Computed values

CuGa2SiO6 in P-6m2 / rev-vdW-DF2 / cell volume V: 107.7 Å³ / number of formula units Z: 1
V₂CO in No. 166 / GGA-PBEsol / cell volume V (hexagonal axes): 108.8 Å³ / number of formula units Z: 3 / volume per atom: 9.070 Å³
gold in No. 229 / PET-OMAD-S (machine-learned potential) / cell volume V: 33.96 Å³ / number of atoms in the cell: 2
Y₇Rh₂Te₂ in No. 44 / r²SCAN / cell volume V: 595.3 Å³ / number of formula units Z: 2
MgY₂ScN in No. 123 / HSE12s / cell volume V (Z = 1): 107.6 Å³
sodium triborate in No. 9 / GGA-PBE / cell volume V (36 atoms): 382.7 Å³
fluorite-type stannic oxide / GGA-PBEsol / cell volume V: 131.4 Å³ / number of atoms in the cell: 12
barium iridate in No. 15 / r²SCAN+rVV10 / cell volume V: 810.6 Å³ / number of formula units Z: 12
LuInP2O8 in I-4m2 / PET-OMAD-S (machine-learned potential) / cell volume V: 272.1 Å³ / number of atoms in the cell: 24
La₅Pb₂Ge₂ in No. 64 / r²SCAN / cell volume V (36 atoms): 1147 Å³ / volume per atom: 31.85 Å³
BaInO₂F in No. 187 / r²SCAN / cell volume V: 93.70 Å³ / number of formula units Z: 1
ZrTiHSe in P4/nmm / r²SCAN+rVV10 / cell volume V: 121.8 Å³ / number of formula units Z: 2 / volume per atom: 15.22 Å³